DFT results

r2SCAN gives LaNi2 (space group I41/amd) a single-crystal elastic constant C11 of 123 GPa, a single-crystal elastic constant C12 of 59.7 GPa, a single-crystal elastic constant C13 of 82.2 GPa, a single-crystal elastic constant C33 of 144 GPa, a single-crystal elastic constant C44 of 18.5 GPa and a single-crystal elastic constant C66 of 21.5 GPa. r2SCAN gives La4Zn3O9 (space group Pnma) a single-crystal elastic constant C11 of 161 GPa, a single-crystal elastic constant C12 of 56.5 GPa, a single-crystal elastic constant C13 of 78.2 GPa, a single-crystal elastic constant C22 of 161 GPa, a single-crystal elastic constant C23 of 100 GPa and a single-crystal elastic constant C33 of 192 GPa. r2SCAN gives La1 Rh2 Zn9 (space group #141) a single-crystal elastic constant C11 of 162 GPa, a single-crystal elastic constant C12 of 94.0 GPa, a single-crystal elastic constant C13 of 65.4 GPa, a single-crystal elastic constant C33 of 188 GPa, a single-crystal elastic constant C44 of 38.0 GPa and a single-crystal elastic constant C66 of 32.0 GPa. r2SCAN gives disodium hydrogen phosphate (space group #14) a single-crystal elastic constant C46 of 5.2 GPa. r2SCAN gives B4 Ni1 (space group #166) a single-crystal elastic constant C11 of 415 GPa, a single-crystal elastic constant C12 of 121 GPa, a single-crystal elastic constant C13 of 179 GPa, a single-crystal elastic constant C33 of 578 GPa, a single-crystal elastic constant C44 of 212 GPa and a single-crystal elastic constant C14 of 22.9 GPa. r2SCAN predicts that In16 La4 Ni3 (space group #123) has a single-crystal elastic constant C11 of 120 GPa, a single-crystal elastic constant C12 of 38.0 GPa, a single-crystal elastic constant C13 of 40.9 GPa, a single-crystal elastic constant C33 of 118 GPa, a single-crystal elastic constant C44 of 23.9 GPa and a single-crystal elastic constant C66 of 40.1 GPa. r2SCAN predicts that SmCOB (space group #8) has a single-crystal elastic constant C46 of 0.1 GPa. r2SCAN predicts that Rh3PdSn4 (space group Pm) has a single-crystal elastic constant C11 of 222 GPa, a single-crystal elastic constant C12 of 134 GPa, a single-crystal elastic constant C13 of 107 GPa, a single-crystal elastic constant C22 of 143 GPa, a single-crystal elastic constant C23 of 104 GPa and a single-crystal elastic constant C33 of 120 GPa. r2SCAN+U gives F6 Ga1 Ni1 (space group #148) a single-crystal elastic constant C15 of 0.6 GPa. r2SCAN predicts that Cs2NaAsO4 (space group P21/m) has a single-crystal elastic constant C46 of -1.6 GPa. r2SCAN predicts that Cu1 P1 Pt5 (space group #123) has a single-crystal elastic constant C11 of 315 GPa, a single-crystal elastic constant C12 of 227 GPa, a single-crystal elastic constant C13 of 179 GPa, a single-crystal elastic constant C33 of 322 GPa, a single-crystal elastic constant C44 of 66.4 GPa and a single-crystal elastic constant C66 of 125 GPa. r2SCAN predicts that HfO2 (space group Pca21) has a single-crystal elastic constant C44 of 97.2 GPa, a single-crystal elastic constant C55 of 93.7 GPa and a single-crystal elastic constant C66 of 137 GPa. r2SCAN gives Mo1 Ni3 (space group #59) a single-crystal elastic constant C44 of 103 GPa, a single-crystal elastic constant C55 of 73.4 GPa and a single-crystal elastic constant C66 of 64.4 GPa. r2SCAN predicts that Mo1 Nb14 V1 (space group #123) has a single-crystal elastic constant C11 of 262 GPa, a single-crystal elastic constant C12 of 132 GPa, a single-crystal elastic constant C13 of 131 GPa, a single-crystal elastic constant C33 of 258 GPa, a single-crystal elastic constant C44 of 20.7 GPa and a single-crystal elastic constant C66 of 13.0 GPa. r2SCAN predicts that BaCuO2 (space group P3121) has a single-crystal elastic constant C11 of 123 GPa, a single-crystal elastic constant C12 of 71.4 GPa, a single-crystal elastic constant C13 of 68.3 GPa, a single-crystal elastic constant C33 of 129 GPa, a single-crystal elastic constant C44 of 27.6 GPa and a single-crystal elastic constant C14 of -6.4 GPa. r2SCAN+rVV10 gives Ba4 Fe3 Se10 (space group #14) a single-crystal elastic constant C44 of 24.6 GPa, a single-crystal elastic constant C55 of 24.0 GPa, a single-crystal elastic constant C66 of 35.8 GPa, a single-crystal elastic constant C15 of 1.9 GPa, a single-crystal elastic constant C25 of 0.6 GPa and a single-crystal elastic constant C35 of -1.0 GPa. r2SCAN+rVV10 predicts that silicon monoselenide (space group #74) (remark: elastically unstable) has a single-crystal elastic constant C11 of 144 GPa, a single-crystal elastic constant C12 of 0.2 GPa, a single-crystal elastic constant C13 of 14.7 GPa, a single-crystal elastic constant C22 of 95.2 GPa, a single-crystal elastic constant C23 of 2.2 GPa and a single-crystal elastic constant C33 of 27.0 GPa. r2SCAN+U predicts that Ca1 O4 V2 (space group #70) has a single-crystal elastic constant C44 of 66.8 GPa, a single-crystal elastic constant C55 of 61.8 GPa and a single-crystal elastic constant C66 of 93.1 GPa. r2SCAN+rVV10 gives As1 F1 O1 (space group #4) a single-crystal elastic constant C11 of 28.1 GPa, a single-crystal elastic constant C12 of -3.8 GPa, a single-crystal elastic constant C13 of 5.7 GPa, a single-crystal elastic constant C22 of 42.2 GPa, a single-crystal elastic constant C23 of 20.3 GPa and a single-crystal elastic constant C33 of 26.0 GPa. r2SCAN gives xenotime-type lutetium arsenate a single-crystal elastic constant C11 of 271 GPa, a single-crystal elastic constant C12 of 45.2 GPa, a single-crystal elastic constant C13 of 102 GPa, a single-crystal elastic constant C33 of 350 GPa, a single-crystal elastic constant C44 of 74.0 GPa and a single-crystal elastic constant C66 of 25.1 GPa. r2SCAN predicts that Cr4 Fe1 Ta5 (space group #123) has a single-crystal elastic constant C11 of 377 GPa, a single-crystal elastic constant C12 of 138 GPa, a single-crystal elastic constant C13 of 126 GPa, a single-crystal elastic constant C33 of 358 GPa, a single-crystal elastic constant C44 of 73.9 GPa and a single-crystal elastic constant C66 of 76.4 GPa. r2SCAN+rVV10 gives C9H10AsNO4 (space group #2) a single-crystal elastic constant C45 of -2.7 GPa, a single-crystal elastic constant C46 of -1.3 GPa and a single-crystal elastic constant C56 of 5.2 GPa. r2SCAN+rVV10 predicts that C15H26Br2N2Zn (space group #1) has a single-crystal elastic constant C24 of -0.3 GPa, a single-crystal elastic constant C25 of -0.9 GPa, a single-crystal elastic constant C26 of -3.0 GPa, a single-crystal elastic constant C34 of 1.2 GPa, a single-crystal elastic constant C35 of 0.9 GPa and a single-crystal elastic constant C36 of -1.0 GPa. r2SCAN gives B2 Pt5 (space group #15) a single-crystal elastic constant C11 of 286 GPa, a single-crystal elastic constant C12 of 241 GPa, a single-crystal elastic constant C13 of 203 GPa, a single-crystal elastic constant C22 of 285 GPa, a single-crystal elastic constant C23 of 241 GPa and a single-crystal elastic constant C33 of 264 GPa. r2SCAN predicts that Ba2 Mo1 N3 (space group #2) has a single-crystal elastic constant C24 of -1.8 GPa, a single-crystal elastic constant C25 of 2.1 GPa, a single-crystal elastic constant C26 of 6.5 GPa, a single-crystal elastic constant C34 of 10.6 GPa, a single-crystal elastic constant C35 of -3.7 GPa and a single-crystal elastic constant C36 of 2.3 GPa. r2SCAN gives Ag2 Cd1 O4 Si1 (space group #82) a single-crystal elastic constant C16 of 0.9 GPa. r2SCAN predicts that Ga1 Ru2 Sc3 (space group #123) has a single-crystal elastic constant C11 of 220 GPa, a single-crystal elastic constant C12 of 78.3 GPa, a single-crystal elastic constant C13 of 86.3 GPa, a single-crystal elastic constant C33 of 175 GPa, a single-crystal elastic constant C44 of 60.2 GPa and a single-crystal elastic constant C66 of 61.5 GPa. r2SCAN+rVV10 gives C12H8O14Sr2 (space group #2) a single-crystal elastic constant C11 of 56.9 GPa, a single-crystal elastic constant C12 of 9.0 GPa, a single-crystal elastic constant C13 of 12.8 GPa, a single-crystal elastic constant C22 of 46.2 GPa, a single-crystal elastic constant C23 of 34.0 GPa and a single-crystal elastic constant C33 of 149 GPa. r2SCAN predicts that Pt1 Rh5 W2 (space group #38) has a single-crystal elastic constant C44 of 147 GPa, a single-crystal elastic constant C55 of 117 GPa and a single-crystal elastic constant C66 of 119 GPa. r2SCAN predicts that La1 Mn1 Ni1 Si2 (space group #119) has a single-crystal elastic constant C11 of 201 GPa, a single-crystal elastic constant C12 of 59.9 GPa, a single-crystal elastic constant C13 of 76.3 GPa, a single-crystal elastic constant C33 of 165 GPa, a single-crystal elastic constant C44 of 78.8 GPa and a single-crystal elastic constant C66 of 67.9 GPa. r2SCAN+rVV10 gives C3H4LiN7O (space group #2) a single-crystal elastic constant C44 of 17.4 GPa, a single-crystal elastic constant C55 of 4.2 GPa, a single-crystal elastic constant C66 of 10.1 GPa, a single-crystal elastic constant C14 of -1.0 GPa, a single-crystal elastic constant C15 of 0.7 GPa and a single-crystal elastic constant C16 of -1.2 GPa. r2SCAN predicts that Pt2 Sc1 Si2 (space group #12) has a single-crystal elastic constant C44 of 51.1 GPa, a single-crystal elastic constant C55 of 60.9 GPa, a single-crystal elastic constant C66 of 69.0 GPa, a single-crystal elastic constant C15 of 3.4 GPa, a single-crystal elastic constant C25 of -10.8 GPa and a single-crystal elastic constant C35 of 3.2 GPa.